DFT (LDA) run on In2AlP2As [P3m1], neutral Al antisite on the As site (Al_As), 24-atom cell, from the pure elements (remark: doubtful: it includes the strain energy of another functional's geometry) finished: E_form = 1.7 eV
PBE+D3 run on Al4Te2SeS [P3m1], neutral Se antisite on the S site (Se_S), 32-atom cell, from the pure elements (remark: doubtful: it includes the strain energy of another functional's geometry) finished: E_form = 0.3 eV
DFT-PBEsol run on NbP [P-6m2], neutral P vacancy defect (Vac_P), 36-atom cell, Nb-rich finished: E_form = 2.0 eV
DFT (r2SCAN) run on C15 CaIr2 [Fd-3m], neutral Ir-on-Ca antisite, 24-atom cell, Ca-rich (remark: doubtful: it includes the strain energy of another functional's geometry) finished: E_form = 4.5 eV
DFT-PBEsol run on Li2SbNbO6 [R-3], neutral Nb antisite on the Sb site (Nb_Sb), 40-atom cell, from the pure elements (remark: doubtful) finished: E_form = -4.6 eV
DFT (LDA) run on Sn2Ge2SSe3 [Pm], neutral Se vacancy defect (Vac_Se) (site 4 of 6), 32-atom cell, from the pure elements (remark: doubtful: it includes the strain energy of another functional's geometry) finished: E_form = 2.3 eV
DFT (r2SCAN) run on Mo4SSeTe6, neutral Te antisite on the Mo site (Te_Mo) (next to 2 Mo, 1 Se and 5 Te) in a sheet, 24-atom cell, from the pure elements (remark: doubtful: it includes the strain energy of another functional's geometry) finished: E_form = 3.2 eV
MACE-MPA-0+D3(BJ) (machine-learned potential) run on W4S3Se5 [P3m1], neutral W vacancy defect (Vac_W) (site 1 of 4), 36-atom cell, from the pure elements finished: E_form = 3.7 eV
r2SCAN+rVV10 run on cotunnite (PbCl2), neutral Cl vacancy defect (Vac_Cl) (4-fold site), 24-atom cell, Cl-rich (remark: doubtful: it includes the strain energy of another functional's geometry) finished: E_form = 3.5 eV